Computed values

Compound & Symmetry & Method & Result \\
\hline
BaN & C2/m, no. 12 & r²SCAN+rVV10 & mean phonon frequency 224 cm-1; first-moment Debye temperature 429 K; widest gap in the phonon density of states 1032 cm-1; zero-point energy 41.6 meV atom⁻¹; specific heat capacity at constant volume cV (T = 298 K) 0.295 J/(g K) \\
Ga₂Au₂Se₃S & C2, no. 5 & r2SCAN & average phonon frequency of the Au atoms 67 cm-1; average phonon frequency of the Ga atoms 165 cm-1; average phonon frequency of the Se atoms 152 cm-1; average phonon frequency of the S atoms 276 cm-1 \\
Ag2SiS3 & P21/c & r2SCAN & average phonon frequency of the Ag atoms 65 cm-1; average phonon frequency of the Si atoms 381 cm-1; average phonon frequency of the S atoms 251 cm-1 \\
Sc₅GeTe₄ & I4/m, no. 87 & r2SCAN & average phonon frequency of the Sc atoms 168 cm-1; average phonon frequency of the Ge atoms 166 cm-1; average phonon frequency of the Te atoms 109 cm-1 \\
PbRb₃Cl₅ & Pnma, no. 62 & r²SCAN+rVV10 & average phonon frequency of the Rb atoms 77 cm-1; average phonon frequency of the Pb atoms 64 cm-1; average phonon frequency of the Cl atoms 130 cm-1 \\
CaBa₄Se₅ & R3̄m, no. 166 & r²SCAN+rVV10 & average phonon frequency of the Ba atoms 90 cm-1; average phonon frequency of the Ca atoms 149 cm-1; average phonon frequency of the Se atoms 113 cm-1 \\
VLi₂F₆ & P4₂/mnm, no. 136 & r²SCAN+U & average phonon frequency of the Li atoms 332 cm-1; average phonon frequency of the V atoms 367 cm-1; average phonon frequency of the F atoms 309 cm-1 \\
B2 BeNi & - & r2SCAN & average phonon frequency of the Ni atoms 222 cm-1; average phonon frequency of the Be atoms 486 cm-1 \\